Calculated properties

- monoclinic HfVSe₄ (space group C2/m, no. 12): r²SCAN+rVV10 E_above_hull 54 meV/atom, E_coh 4.89 eV atom⁻¹, total density of states (TDOS) at E_F 0.25 per eV per atom, Sommerfeld constant without mass enhancement 3.60 mJ/(mol K²), crystallographic density D_x 6.59 g/cc, formation energy per atom including spin-orbit coupling -1.151 eV atom⁻¹
- tetragonal CaLa (space group P4/nmm, no. 129): r2SCAN E_above_hull 14 meV/atom, E_coh 2.99 eV atom⁻¹, total density of states (TDOS) at E_F 1.02 per eV per atom, Sommerfeld constant without mass enhancement 4.82 mJ/(mol K²), crystallographic density D_x 3.62 g/cc
- trigonal Ba₃Bi₂ZnO₉ (space group P3̄m1, no. 164): r2SCAN E_above_hull 0.0 meV/atom, E_coh 4.50 eV atom⁻¹, total density of states (TDOS) at E_F 0.09 per eV per atom, Sommerfeld constant without mass enhancement 3.3 mJ/(mol K²), crystallographic density D_x 7.76 g/cc, formation energy per atom including spin-orbit coupling -1.922 eV atom⁻¹
- tetragonal Sc₅RuAl₄ (space group P4/mmm, no. 123): r2SCAN E_above_hull 6 meV/atom, E_coh 4.62 eV atom⁻¹, total density of states (TDOS) at E_F 0.38 per eV per atom, Sommerfeld constant without mass enhancement 8.9 mJ/(mol K²), crystallographic density D_x 3.87 g/cc
- tetragonal Ba₃Rh₂O₇ (space group I4/mmm, no. 139): r2SCAN E_above_hull 50 meV/atom, E_coh 5.07 eV atom⁻¹, total density of states (TDOS) at E_F 0.48 per eV per atom, Sommerfeld constant without mass enhancement 13.6 mJ/(mol K²), crystallographic density D_x 7.05 g/cc
- Mg12PdIn3 (space group P4/mmm): r2SCAN E_above_hull 29 meV/atom, E_coh 2.15 eV atom⁻¹, total density of states (TDOS) at E_F 0.38 per eV per atom, Sommerfeld constant without mass enhancement 14.2 mJ/(mol K²), crystallographic density D_x 3.64 g/cc
- tetragonal Nb₂Rh₃Zn (space group P4/mmm, no. 123): r2SCAN E_above_hull 69 meV/atom, E_coh 5.59 eV atom⁻¹, total density of states (TDOS) at E_F 0.74 per eV per atom, Sommerfeld constant without mass enhancement 10.44 mJ/(mol K²), crystallographic density D_x 10.4 g/cc
- orthorhombic SrCa₂Ga₂Si₂ (space group Immm, no. 71): r2SCAN E_above_hull 0.0 meV/atom, E_coh 3.61 eV atom⁻¹, total density of states (TDOS) at E_F 0.23 per eV per atom, Sommerfeld constant without mass enhancement 3.85 mJ/(mol K²), crystallographic density D_x 3.51 g/cc